Calculated properties

When p-type carriers in hexagonal HoAuGe (P6_3mc, hexagonal) is calculated with HSE06 hybrid DFT, the highest power factor over relaxation time (300 K) is 1.1 ×10¹⁰ W/(m K² s), the highest power factor over relaxation time (600 K) is 4.9 ×10¹⁰ W/(m K² s) and the highest power factor over relaxation time (900 K) is 11 ×10¹⁰ W/(m K² s).

We ran r2SCAN + spin-orbit coupling on negative charge carriers (e⁻) in cubic ordered ZnTe0.125Se0.875 (F-43m, cubic) and found that its highest power factor over relaxation time (300 K) is 1.4 ×10¹⁰ W/(m K² s), its highest power factor over relaxation time (600 K) is 3.8 ×10¹⁰ W/(m K² s) and its highest power factor over relaxation time (900 K) is 6.9 ×10¹⁰ W/(m K² s).

We ran HSE06 + spin-orbit coupling on p-type carriers in orthorhombic SrYAgSeS2 (Cmcm, orthorhombic) and found that its highest power factor over relaxation time (300 K) is 8.3 ×10¹⁰ W/(m K² s), its highest power factor over relaxation time (600 K) is 23 ×10¹⁰ W/(m K² s) and its highest power factor over relaxation time (900 K) is 35 ×10¹⁰ W/(m K² s).

We ran r2SCAN + spin-orbit coupling on negative charge carriers (e⁻) in triclinic CdC2O4·3H2O (P-1, triclinic) (remark: The electrons are so heavy that they may hop rather than move in bands, which the calculation assumes) and found that its highest power factor over relaxation time (300 K) is 7.5 ×10¹⁰ W/(m K² s), its highest power factor over relaxation time (600 K) is 8.0 ×10¹⁰ W/(m K² s) and its highest power factor over relaxation time (900 K) is 7.9 ×10¹⁰ W/(m K² s).

We ran r2SCAN + spin-orbit coupling on negative charge carriers (e⁻) in orthorhombic ScGaS3 (Pnma, orthorhombic) and found that its highest power factor over relaxation time (300 K) is 11 ×10¹⁰ W/(m K² s), its highest power factor over relaxation time (600 K) is 28 ×10¹⁰ W/(m K² s) and its highest power factor over relaxation time (900 K) is 39 ×10¹⁰ W/(m K² s).

When negative charge carriers (e⁻) in cubic NaCaIrH6 (F-43m, cubic) is calculated with r2SCAN + spin-orbit coupling, the highest power factor over relaxation time (300 K) is 9.1 ×10¹⁰ W/(m K² s), the highest power factor over relaxation time (600 K) is 25 ×10¹⁰ W/(m K² s) and the highest power factor over relaxation time (900 K) is 44 ×10¹⁰ W/(m K² s).

When p-type carriers in orthorhombic Cu3TaSe2S2 (Cmm2, orthorhombic) is calculated with r2SCAN + spin-orbit coupling, the highest power factor over relaxation time (300 K) is 14 ×10¹⁰ W/(m K² s), the highest power factor over relaxation time (600 K) is 37 ×10¹⁰ W/(m K² s) and the highest power factor over relaxation time (900 K) is 54 ×10¹⁰ W/(m K² s).

We ran r2SCAN + spin-orbit coupling on negative charge carriers (e⁻) in orthorhombic Cu2HgSnSe4 (Pmn2_1, orthorhombic) (remark: The undoped crystal's own electrons and holes change the coefficient by 10 μV/K or more up to 10¹⁸ per cm³ at 300 K, up to 10¹⁹ at 600 K and up to 10¹⁹ at 900 K, and the second set's often at heavier doping and lower temperature too. Those values hang on the gap, and on giving electrons and holes the same relaxation time. r2SCAN can close a real gap) and found that its highest power factor over relaxation time (300 K) is 1.7 ×10¹⁰ W/(m K² s), its highest power factor over relaxation time (600 K) is 7.2 ×10¹⁰ W/(m K² s) and its highest power factor over relaxation time (900 K) is 15 ×10¹⁰ W/(m K² s).

We ran r2SCAN + spin-orbit coupling on negative charge carriers (e⁻) in rhombohedral AlN (R3m, rhombohedral) and found that its highest power factor over relaxation time (300 K) is 8.7 ×10¹⁰ W/(m K² s), its highest power factor over relaxation time (600 K) is 23 ×10¹⁰ W/(m K² s) and its highest power factor over relaxation time (900 K) is 38 ×10¹⁰ W/(m K² s).

We ran HSE06 + spin-orbit coupling on negative charge carriers (e⁻) in orthorhombic MgMoO4 (Cmcm, orthorhombic) (remark: The electrons are so heavy that they may hop rather than move in bands, which the calculation assumes) and found that its highest power factor over relaxation time (300 K) is 26 ×10¹⁰ W/(m K² s), its highest power factor over relaxation time (600 K) is 29 ×10¹⁰ W/(m K² s) and its highest power factor over relaxation time (900 K) is 26 ×10¹⁰ W/(m K² s).

When negative charge carriers (e⁻) in monoclinic InAlSnF6 (Cm, monoclinic) is calculated with HSE06 + spin-orbit coupling, the highest power factor over relaxation time (with a coefficient of at least 100 microvolt per K, 300 K) is 6.4 ×10¹⁰ W/(m K² s).

We ran r2SCAN + spin-orbit coupling on p-type carriers in orthorhombic Cs3IO5 (Cmcm, orthorhombic) (remark: The holes are so heavy that they may hop rather than move in bands, which the calculation assumes) and found that its highest power factor over relaxation time (300 K) is 4.2 ×10¹⁰ W/(m K² s), its highest power factor over relaxation time (600 K) is 3.6 ×10¹⁰ W/(m K² s) and its highest power factor over relaxation time (900 K) is 3.1 ×10¹⁰ W/(m K² s).

When p-type carriers in cubic TiPtSi (F-43m, cubic) is calculated with r2SCAN + spin-orbit coupling (remark: The undoped crystal's own electrons and holes change the coefficient by 10 μV/K or more up to 10¹⁹ per cm³ at 900 K, and the second set's often at heavier doping and lower temperature too. Those values hang on the gap, and on giving electrons and holes the same relaxation time. HSE06 gives these bands a gap of 1.55 eV), the highest power factor over relaxation time (300 K) is 12 ×10¹⁰ W/(m K² s), the highest power factor over relaxation time (600 K) is 33 ×10¹⁰ W/(m K² s) and the highest power factor over relaxation time (900 K) is 58 ×10¹⁰ W/(m K² s).

When p-type carriers in orthorhombic Li4GeO4 (Cmcm, orthorhombic) is calculated with r2SCAN + spin-orbit coupling, the highest power factor over relaxation time (300 K) is 21 ×10¹⁰ W/(m K² s), the highest power factor over relaxation time (600 K) is 34 ×10¹⁰ W/(m K² s) and the highest power factor over relaxation time (900 K) is 37 ×10¹⁰ W/(m K² s).

When electrons in Zn2PN3 (Cmc21) is calculated with HSE06 + spin-orbit coupling, the highest power factor over relaxation time (300 K) is 2.4 ×10¹⁰ W/(m K² s), the highest power factor over relaxation time (600 K) is 6.6 ×10¹⁰ W/(m K² s) and the highest power factor over relaxation time (900 K) is 12 ×10¹⁰ W/(m K² s).

When negative charge carriers (e⁻) in monoclinic KZn(BH4)Cl2 (P2_1/m, monoclinic) is calculated with HSE06 + spin-orbit coupling, the highest power factor over relaxation time (300 K) is 3.1 ×10¹⁰ W/(m K² s).

We ran HSE06 + spin-orbit coupling on negative charge carriers (e⁻) in tetragonal Zn2SiSe4 (I-42m, tetragonal) and found that its highest power factor over relaxation time (300 K) is 3.0 ×10¹⁰ W/(m K² s), its highest power factor over relaxation time (600 K) is 15 ×10¹⁰ W/(m K² s) and its highest power factor over relaxation time (900 K) is 36 ×10¹⁰ W/(m K² s).

We ran r2SCAN + spin-orbit coupling on negative charge carriers (e⁻) in α'-Sr2SiO4 and found that its highest power factor over relaxation time (300 K) is 2.8 ×10¹⁰ W/(m K² s), its highest power factor over relaxation time (600 K) is 7.6 ×10¹⁰ W/(m K² s) and its highest power factor over relaxation time (900 K) is 14 ×10¹⁰ W/(m K² s).

We ran r2SCAN + spin-orbit coupling on negative charge carriers (e⁻) in cubic ordered Ga0.875Al0.125P (F-43m, cubic) and found that its highest power factor over relaxation time (with a coefficient of at least 100 microvolt per K, 600 K) is 53 ×10¹⁰ W/(m K² s).

When negative charge carriers (e⁻) in tetragonal Sr2Ca2Bi2Se (I4/mmm, tetragonal) is calculated with r2SCAN + spin-orbit coupling (remark: The undoped crystal's own electrons and holes change the coefficient by 10 μV/K or more up to 10¹⁸ per cm³ at 900 K, and the second set's often at heavier doping and lower temperature too. Those values hang on the gap, and on giving electrons and holes the same relaxation time. r2SCAN usually makes a gap too narrow. HSE06 gives these bands a gap of 0.48 eV), the highest power factor over relaxation time (600 K) is 18 ×10¹⁰ W/(m K² s) and the highest power factor over relaxation time (900 K) is 31 ×10¹⁰ W/(m K² s).

We ran HSE06 + spin-orbit coupling on negative charge carriers (e⁻) in monoclinic In3SiF7 (Cm, monoclinic) and found that its highest power factor over relaxation time (300 K) is 6.5 ×10¹⁰ W/(m K² s), its highest power factor over relaxation time (600 K) is 16 ×10¹⁰ W/(m K² s) and its highest power factor over relaxation time (900 K) is 27 ×10¹⁰ W/(m K² s).

We ran r2SCAN + spin-orbit coupling on negative charge carriers (e⁻) in orthorhombic La2Zr2O7 (Cmc2_1, orthorhombic) and found that its highest power factor over relaxation time (300 K) is 6.8 ×10¹⁰ W/(m K² s), its highest power factor over relaxation time (600 K) is 12 ×10¹⁰ W/(m K² s) and its highest power factor over relaxation time (900 K) is 15 ×10¹⁰ W/(m K² s).

We ran HSE06 + spin-orbit coupling on negative charge carriers (e⁻) in tetragonal Zr2FePdSb2 (I-42d, tetragonal) and found that its highest power factor over relaxation time (with a coefficient of at least 100 microvolt per K, 600 K) is 20 ×10¹⁰ W/(m K² s).

We ran HSE06 + spin-orbit coupling on p-type carriers in monoclinic BaAsS3 (P2_1/c, monoclinic) and found that its highest power factor over relaxation time (300 K) is 16 ×10¹⁰ W/(m K² s), its highest power factor over relaxation time (600 K) is 20 ×10¹⁰ W/(m K² s) and its highest power factor over relaxation time (900 K) is 19 ×10¹⁰ W/(m K² s).

When holes in orthorhombic SiP (Cmc21) is calculated with r2SCAN + spin-orbit coupling, the highest power factor over relaxation time (300 K) is 5.9 ×10¹⁰ W/(m K² s), the highest power factor over relaxation time (600 K) is 14 ×10¹⁰ W/(m K² s) and the highest power factor over relaxation time (900 K) is 20 ×10¹⁰ W/(m K² s).

When negative charge carriers (e⁻) in triclinic Li2Sr6Cr2ON8 (P-1, triclinic) is calculated with HSE06 + spin-orbit coupling, the highest power factor over relaxation time (300 K) is 7.7 ×10¹⁰ W/(m K² s), the highest power factor over relaxation time (600 K) is 18 ×10¹⁰ W/(m K² s) and the highest power factor over relaxation time (900 K) is 24 ×10¹⁰ W/(m K² s).

We ran HSE06 + spin-orbit coupling on negative charge carriers (e⁻) in tetragonal Cu2HgO4 (I4_1/a, tetragonal) and found that its highest power factor over relaxation time (300 K) is 8.0 ×10¹⁰ W/(m K² s), its highest power factor over relaxation time (600 K) is 18 ×10¹⁰ W/(m K² s) and its highest power factor over relaxation time (900 K) is 27 ×10¹⁰ W/(m K² s).

When p-type carriers in α-BaAlF5 is calculated with r2SCAN + spin-orbit coupling (remark: The holes are so heavy that they may hop rather than move in bands, which the calculation assumes), the highest power factor over relaxation time (300 K) is 5.8 ×10¹⁰ W/(m K² s), the highest power factor over relaxation time (600 K) is 7.3 ×10¹⁰ W/(m K² s) and the highest power factor over relaxation time (900 K) is 7.3 ×10¹⁰ W/(m K² s).

We ran r2SCAN + spin-orbit coupling on negative charge carriers (e⁻) in triclinic Ag6SeSF2 (P1, triclinic) (remark: The undoped crystal's own electrons and holes change the coefficient by 10 μV/K or more up to 10¹⁸ per cm³ at 900 K, and the second set's often at heavier doping and lower temperature too. Those values hang on the gap, and on giving electrons and holes the same relaxation time. r2SCAN usually makes a gap too narrow. HSE06 gives these bands a gap of 1.28 eV) and found that its highest power factor over relaxation time (with a coefficient of at least 100 microvolt per K, 300 K) is 2.9 ×10¹⁰ W/(m K² s) and its highest power factor over relaxation time (with a coefficient of at least 100 microvolt per K, 600 K) is 9.6 ×10¹⁰ W/(m K² s).

We ran HSE06 + spin-orbit coupling on electrons in Cu2O (P21/m) and found that its highest power factor over relaxation time (300 K) is 2.7 ×10¹⁰ W/(m K² s), its highest power factor over relaxation time (600 K) is 8.9 ×10¹⁰ W/(m K² s) and its highest power factor over relaxation time (900 K) is 16 ×10¹⁰ W/(m K² s).

When negative charge carriers (e⁻) in triclinic BaAg2GeTe3S (P1, triclinic) is calculated with r2SCAN + spin-orbit coupling (remark: The undoped crystal's own electrons and holes change the coefficient by 10 μV/K or more up to 10¹⁹ per cm³ at 600 K and up to 10¹⁹ at 900 K, and the second set's often at heavier doping and lower temperature too. Those values hang on the gap, and on giving electrons and holes the same relaxation time. r2SCAN usually makes a gap too narrow. HSE06 gives these bands a gap of 0.65 eV), the highest power factor over relaxation time (300 K) is 4.4 ×10¹⁰ W/(m K² s), the highest power factor over relaxation time (600 K) is 11 ×10¹⁰ W/(m K² s) and the highest power factor over relaxation time (900 K) is 18 ×10¹⁰ W/(m K² s).

We ran HSE06 + spin-orbit coupling on p-type carriers in orthorhombic AgTaS3 (Cmcm, orthorhombic) and found that its highest power factor over relaxation time (with a coefficient of at least 100 microvolt per K, 900 K) is 19 ×10¹⁰ W/(m K² s).